First-principles data

Task: estimate the PBEsol+DMFT result for orthorhombic ruthenium tetracarbonyl (space group No. 72).
Answer: computed band gap E_g 2.35 eV

Q: What does r2SCAN meta-GGA give for CsAgP2O6 (space group P21/c)?
A: The convex hull distance ΔE_hull is 0.0 meV per atom, the energy of cohesion is 4.82 eV atom⁻¹ and the mass per unit volume is 4.02 g/cc.

Task: estimate the r²SCAN+rVV10 result for tetragonal TiTl₂I₂Br₄ (space group No. 139).
Answer: EFG V_zz (Tl) 7.64 ×10²¹ V/m², η of the EFG at Tl 0.00, EFG V_zz (Ti) 3.33 ×10²¹ V/m², η of the EFG at Ti 0.00, magnitude of e²qQ/h at the Ti site 19.9 MHz and frequency of the uppermost Ti NQR line 4.27 MHz

Q: What does r²SCAN with HSE06 band edges give for B on Al's site in Ba3Al(BO3)3 (space group R-3) (site 3a at 0 0 0, in the growth that favours it most) (remark: further charges may be stable)?
A: The formation energy at the VBM for charge state 0 is 2.69 eV, the formation energy at the VBM for charge state -1 is 7.94 eV, the formation energy at the VBM for charge state -2 is 13.41 eV, the formation energy at the VBM for charge state -3 is 19.36 eV and the formation energy at the VBM for charge state -4 is 25.86 eV.

Task: estimate the r²SCAN+rVV10 result for AgAlCr4Te8 (space group F-43m).
Answer: shear modulus μ 24.7 GPa, modulus of elasticity in tension 65.1 GPa, Poisson ratio 0.32, mass per unit volume 6.04 g/cc, inverse volume compressibility 59.3 GPa and universal anisotropic index 0.25

Q: What does r2SCAN meta-GGA give for trigonal Cd₂Cu₂Sr₃P₄ (space group No. 164)?
A: The convex hull distance ΔE_hull is 17 meV per atom, the energy of cohesion is 3.47 eV atom⁻¹ and the mass per unit volume is 5.04 g/cc.

Q: What does LC-ωPBE give for rhombohedral ordered AlP₀.₅Sb₀.₅ (space group No. 160) ((0001) in-plane biaxial strain of -1.2%)?
A: The computed direct band gap is 5.679 eV.

Q: What does r²SCAN+D3(BJ) give for Sr2AuBiO6 (space group C2/m)?
A: The mean high-frequency relative permittivity is 4.952 and the direction-averaged n(0) is 2.225.

Task: estimate the r2SCAN meta-GGA result for NbRuSi (space group Pnma).
Answer: bare plasma frequency ω_pl 3.16 eV, Fermi velocity v_F (rms) 2.83 ×10⁵ m/s, figure of merit ρ_0λ 15.3 ×10⁻¹⁶ Ω m², minimum plasma frequency 2.42 eV, Drude plasma energy (maximum over directions) 3.81 eV and ρ × λ (best axis) 11.7 ×10⁻¹⁶ Ω m²

Task: estimate the r2SCAN meta-GGA result for ZnAl2GeN4 (space group I-42m) (temperature: 300).
Answer: lattice thermal conductivity κ_L in the c direction at 300 K from the phonon BTE with the r2SCAN functional 73.56 W/m-K

Q: What does r²SCAN+rVV10 give for YPtTiTe5 (space group Pmmn)?
A: The mass per unit volume is 6.94 g/cc, the decomposition energy (negative if stable) is 137 meV per atom, the energy of cohesion is 4.33 eV atom⁻¹ and the total density of states (TDOS) at E_F is 0.21 per eV per atom.

Task: estimate the r²SCAN+U result for Li5CrCl8 (space group Cmmm).
Answer: √⟨u_a²⟩ of Li at 298 K 0.171 angstrom, root-mean-square displacement of lithium atoms along b at 298 K 0.169 angstrom, u_rms,∥c(Li, 298 K) 0.160 angstrom, √⟨u_a²⟩ of Cr at 298 K 0.108 angstrom, root-mean-square displacement of chromium atoms along b at 298 K 0.098 angstrom and u_rms,∥c(Cr, 298 K) 0.101 angstrom

Task: estimate the r²SCAN+rVV10 result for AuAlSe2 (space group P21/m).
Answer: density of states at the Fermi level with spin-orbit coupling 0.06 per eV per atom

Q: What does r²SCAN with HSE06 band edges give for a copper interstitial defect (Cuᵢ) in α-boron (in the growth limit that most favours this defect) (remark: further charges may be stable)?
A: The formation energy at the VBM for charge state +1 is 1.08 eV.

Q: What does r²SCAN+rVV10 give for orthorhombic InCs₃Cl₄ (space group No. 63)?
A: The conduction-band effective mass is 0.82 mₑ.

Task: estimate the r2SCAN meta-GGA result for rhombohedral AlLu₃O₆ (space group No. 148).
Answer: ε_∞ 3.72, ε_ion 7.67, refraction index 1.93, refractive index anisotropy (Δn) 0.017, sub-gap reflectivity R 0.101 and electronic polarizability α_e 14.0 Å³ per formula unit